We ran PET-OMat-S (machine-learned potential) on Ga_{Ta} in cubic KTaO₃ (1 in every 8 substituted) and found that its ΔE_sub is 7.95 eV. When Sb2O5 in C2/c (at 600 K) is calculated with DFT-r2SCAN, the κph ∥ a is 6.5 W/(m K), the κL,b is 7.7 W/(m K) and the c-axis lattice thermal conductivity is 9.1 W/(m K).